Simulation summary

YNi2B2C in I4/mmm was studied in r2SCAN, where its heat capacity at constant pressure at 300 K equals 116.4 J/(mol K), its specific heat at 300 K equals 0.486 J/(g K) and its electrons part of heat capacity equals 1.8 J/(mol K).

Within r2SCAN, BaPd5 in P6/mmm is found to have a heat capacity at constant pressure at 300 K of 151.8 J/(mol K), a specific heat at 300 K of 0.227 J/(g K) and an electrons part of heat capacity of 3.6 J/(mol K).

Within r2SCAN, beta-NiGa is found to have a heat capacity at constant pressure at 300 K of 50.0 J/(mol K), a specific heat at 300 K of 0.389 J/(g K) and an electrons part of heat capacity of 0.6 J/(mol K).

Within r2SCAN, Ti5Ge3 in P63/mcm is found to have a heat capacity at constant pressure at 300 K of 187.2 J/(mol K), a specific heat at 300 K of 0.409 J/(g K) and an electrons part of heat capacity of 3.2 J/(mol K).